First-principles data

Task: estimate the optB88-vdW result for ZrNbAs in I4/mmm (remark: without LO-TO splitting).
Answer: top zone-centre optical mode 265 cm^-1

Task: estimate the HSE06 result for lanthanum on the niobium site in fergusonite lanthanum orthoniobate (remark: further charges may be stable).
Answer: (2+/0) CTL above the VBM 1.11 eV, (2+/0) CTL below the CBM 4.26 eV, (0/2-) CTL above the VBM 1.18 eV and (0/2-) CTL below the CBM 4.19 eV

Q: What does r2SCAN give for ZrCo4Au in F-43m?
A: The CIELAB lightness is 79, the a* (CIELAB colour) is 2, the color parameter b* is 1 and the CIELAB chroma C* is 2.

Task: estimate the r²SCAN+rVV10 result for Ti2N(110) on top of AlGaN2(100) [wurtzite (11-20)] (remark: this method failed a lab check: work of separation).
Answer: work of separation (WoS) 3.33 J m⁻²